With r2SCAN+rVV10, we obtain for TlKCs2Br6 in #225 a mean atomic volume of 39 Å³/atom.
Calculations on Y2Sc in Cm with r2SCAN yield a number of 4d electrons per yttrium atom in filled states of 2.1, an Y 4d-band center vs. E_F (occupied states) of -1.03 eV, a number of 3d electrons per scandium atom in filled states of 1.7 and a Sc 3d-band center vs. E_F (occupied states) of -0.84 eV.
Calculations on Ga2Ba6NF in #225 with r2SCAN+rVV10 yield an optical reflectivity R at 450 nm of 35 %, an optical reflectivity R at 550 nm of 38 %, an optical reflectivity R at 633 nm of 39 % and an optical reflectivity R at 650 nm of 40 %.
With GW (G0W0 from r2SCAN), we obtain for MgBe2S3 in Cc a computed E_g (direct) of 5.22 eV, a Z_VBM of 0.80 and a Z factor at the conduction band edge of 0.83.
Calculations on Ni6SbAs in #123 with r2SCAN yield a bulk modulus B of 176 GPa.
Calculations on SnCuRhMn in #216 with r2SCAN yield a volume dependence of the magnetic moment, ∂ln m/∂ln V of 0.39 and a K of 146 GPa.
With r2SCAN, we obtain for Al3Sc4Si in #25 a shear modulus μ of 41.5 GPa, a Young modulus of 106 GPa, a Poisson ratio (ν) of 0.28, a theoretical density of 2.94 g/cm^3, a K of 79.4 GPa and a universal anisotropy of 2.1.
With r2SCAN+rVV10 shifted to the HSE06 gap, we obtain for HgCeCsTe3 in #63 a refractive index in the long-wavelength limit of 2.51, a high-frequency dielectric constant of 6.31, a refractive index at 589 nm of 2.75, a Δn(λ → ∞) of 0.180, a double refraction for 589 nm light of 0.262 and a direct optical absorption onset E_onset at 1 μm⁻¹ of 2.58 eV.
With HSE06, we obtain for the (010) facet of Rh2BaSi9 in #15 (terminated by a half layer of Si, with Ba beneath, from the bulk band edges) a CBM depth below vacuum of 4.5 eV.
With r2SCAN, we obtain for ZrDy2S5 in #62 a max. principal κ_L (300 K, BTE, r2SCAN) of 3.21 W m⁻¹ K⁻¹.
Calculations on MnNi2Au in P4/mmm with r2SCAN yield a bulk modulus B of 170 GPa.
With r2SCAN+U, we obtain for PuNa2RbI6 in #146 a Pu-site μ_spin magnitude (incl. SOC) of 4.76 μB and a net spin magnetic moment including spin–orbit interaction of 4.86 μB per formula unit.